crystal	space group	case	method	result
ordered Sn0.25Si0.75O2	P-4	-	SevenNet-l3i5+D3(BJ) (machine-learned potential)	minimum optical phonon frequency ω_min at the Γ point (imaginary modes negative) 29.16 cm^-1
Pd2AuIn4	C2/m	-	MACE-MPA-0 (machine-learned potential)	bulk modulus K 67 GPa
NbCoNi4	F-43m	-	DFT-r2SCAN	11 component of the elastic stiffness tensor in Voigt notation 354 GPa; 12 component of the elastic stiffness tensor in Voigt notation 158 GPa; 44 component of the elastic stiffness tensor in Voigt notation 134 GPa
Sc6Sn5	Ibam	-	DFT-r2SCAN	Sc 3d PDOS at E_F (states/eV/Sc atom) 0.86; Sn 5s PDOS at E_F (states/eV/Sn atom) 0.018; Sn 5p PDOS at E_F (states/eV/Sn atom) 0.32
TlPuH2Cl8	P-1	-	r2SCAN+rVV10	E above hull 79 meV atom⁻¹; E_coh per atom 3.06 eV atom⁻¹; density 3.73 g/cm³; formation energy per atom including spin-orbit coupling -1.300 eV atom⁻¹
LaSc2Al3	P4/mmm	-	rMS-RPBEl	density of electronic states g(E) within roughly 0.2 eV on either side of the Fermi level 0.480 states/eV per atom
Fr3Lu(PO4)2	P-3m1	hydrogen at an interstitial site (H_i), in the growth that favours it most	r2SCAN with HSE06 band edges	formation energy for E_F in the middle of the band gap 1.33 eV
Sc6Si2SbSe3	C2/m	-	DFT-r2SCAN	46 component of the elastic stiffness tensor in Voigt notation -9.0 GPa